* Ba3Zn2Ga3 in C2/m: DFT-r2SCAN second-order elastic constant C44 14.4 GPa, second-order elastic constant C55 8.8 GPa, second-order elastic constant C66 29.6 GPa, second-order elastic constant C15 -2.4 GPa, second-order elastic constant C25 -0.7 GPa, second-order elastic constant C35 1.0 GPa
* Fe5Pt3 in Cmmm: DFT-r2SCAN bulk modulus B0 201 GPa